Calculated properties

formula; symmetry; case; theory; result
ordered ZrTe0.5S1.5; No. 12; -; r2SCAN+rVV10; "root mean square displacement (RMSD) of Zr along the crystallographic a axis at 298 K 0.119 Å; Zr rms displacement from equilibrium along b, ⟨u_b²⟩^(1/2), at 298 K 0.082 Å; r.m.s. amplitude of thermal vibration of Zr along the c-axis at T = 298 K 0.085 Å; root mean square displacement (RMSD) of Te along the crystallographic a axis at 298 K 0.099 Å; Te rms displacement from equilibrium along b, ⟨u_b²⟩^(1/2), at 298 K 0.093 Å; r.m.s. amplitude of thermal vibration of Te along the c-axis at T = 298 K 0.100 Å"
La2YO3; P-3m1; (0001) surface; r2SCAN+rVV10; E_surf 1.3 J/m²